First-principles data

Ta2B (ditantalum boride) [I4/mcm, No. 140] | r²SCAN | unit-cell volume (12 atoms): 163.0 Å³
SnIn2Se2Te2 [I-4m2, No. 119] | r²SCAN | unit-cell volume: 409.7 Å³ | number of formula units Z: 2
Mg3Lu4Al [P4/mmm] | SevenNet-0 (machine-learned potential) | unit-cell volume (8 atoms): 199.0 Å³
Cu2HgSnSe3Te [Cm, No. 8] | r2SCAN+D3(BJ)-ATM | unit-cell volume: 410.8 Å³ | number of atoms in the cell: 16